Q: What does HSE06+D3 give for C2HgN2Te2 [P21/c, monoclinic]?
A: The d_avg (Te site to first-shell neighbours) is 2.065 Å.